DFT results

| compound | space group | method | remark | ΔE_f [eV atom⁻¹] | observed |
|---|---|---|---|---|---|
| Fe3Cr3O8 (iron chromium oxide) | P-42m | r²SCAN+U | - | -2.0 | - |
| CaZnAsH | P3m1 | PBE | - | -0.6 | - |
| NaAg3S2 (sodium silver sulfide) | C2/m | r²SCAN+rVV10 | - | -0.4 | - |
| Li3TlBi2 | P-3m1 | r2SCAN | - | -0.4 | - |
| RaBe2O3 (radium beryllium oxide) | P-62m | r2SCAN | - | -2.9 | - |
| In2AlN2Sb | I-4m2 | r2SCAN | - | -0.4 | - |
| Ti2Mo2CN | I-4m2 | PBE | - | -0.6 | - |
| VZrCSi | P4/mmm | MACE-MPA-0 (machine-learned potential) | - | -0.2 | - |
| Nb2VCN2 | P-6m2 | PBEsol+SOC | doubtful: it includes the strain energy of another functional's geometry | -0.9 | - |
| RbReO4 (rubidium rhenium oxide) | I4_1/amd | r2SCAN | - | -2.0 | RbReO4 (I41/a): formation enthalpy -256.9 kcal/mol (298 K) |
| CLi2N2 | R-3m | r2SCAN | - | -0.8 | - |
| ThCr2Si2-type Ir2Si2Y | - | r2SCAN | - | -1.2 | - |
| intermetallic ThCuSn | P-6m2 | PBEsol | - | -0.5 | - |
| VCoB3 (vanadium cobalt boride) | Cmcm | r2SCAN | - | -0.6 | - |
| CsNbWO6 (cesium niobium tungsten oxide) | P4_1 | BEEF-vdW | - | -2.5 | - |
| intermetallic Lu2Pd2In | P4/mbm | r2SCAN | - | -0.9 | - |
| intermetallic Li2MgPb3 | Cmmm | r2SCAN | - | -0.2 | - |
| BaThO3 | Imma | r²SCAN+rVV10 | - | -3.7 | - |
| Cd3I3Sb | Pm | r2SCAN | - | -0.5 | - |
| intermetallic La2Rh17 | R-3m | r2SCAN | - | -0.2 | - |
| RbAg2CuTe2 (rubidium silver copper telluride) | C2/m | r²SCAN+rVV10 | - | -0.4 | - |
| LiSr2Mg2N3 (lithium strontium magnesium nitride) | R-3m | r²SCAN+rVV10 | - | -0.6 | - |
| MgHgO2 (magnesium mercury oxide) | R-3m | r²SCAN+rVV10 | - | -1.7 | - |
| rock salt OSc | - | r²SCAN+rVV10 | - | -3.2 | - |
| NaMoO3 | P63/mmc | r2SCAN | - | -2.0 | - |
| CuAlSnSe4 | I-4 | r²SCAN+rVV10 | - | -0.6 | - |
| YCuSb2 (yttrium copper antimonide) | P4/nmm | r²SCAN+rVV10 | - | -0.7 | - |
| Ag5Cu3S4 (silver copper sulfide) | Pmm2 | r²SCANh | - | -0.2 | - |
| SrGa2Sb2O7 | R32 | r2SCAN | - | -2.0 | - |
| LiEuF3 | Pm-3m | r²SCAN+rVV10 | - | -3.7 | - |
| LiCuFe2Se4 (lithium copper iron selenide) | Pc | r²SCAN+rVV10 | - | -0.5 | - |
| K4PdAuH8 | C2/m | r²SCAN+rVV10 | - | -0.3 | - |